rhombohedral gadolinium scandium oxide (Gd₁₃Sc₃O₂₄) in R3̄, site: Gd1 by PBEsol, at the ground state's structure → estimated depth of the Ce³⁺ 5d level below the conduction band edge 0.84 eV
Gd3SiO5N in Cmc21 by PBEsol, at the ground state's structure → estimated depth of the Ce³⁺ 5d level below the conduction band edge 0.74 eV
orthorhombic SrCa(CO₃)₂ in Pmc2₁ by PBEsol, at the ground state's structure → estimated depth of the Ce³⁺ 5d level below the conduction band edge 1.53 eV